Within r²SCAN, PtVS₂ [P6₃/mmc] is found to have an energy above hull of 128 meV/atom, a cohesive energy of 4.89 eV/atom, a states at Fermi level of 0.32 per eV per atom, an unenhanced Sommerfeld coefficient of 3.08 mJ/(mol K²), a density of 8.30 g/cm³ and a formation energy with spin-orbit coupling of -0.811 eV/atom.
Within r2SCAN+rVV10, BiGa2AlSe6 [C2/c] is found to have an isochoric heat capacity (50 K) of 95 J/(mol K), an isochoric heat capacity (100 K) of 167 J/(mol K), an isochoric heat capacity (200 K) of 219 J/(mol K), an isochoric heat capacity (298 K) of 234 J/(mol K), an isochoric heat capacity (600 K) of 245 J/(mol K) and an isochoric heat capacity (1000 K) of 248 J/(mol K).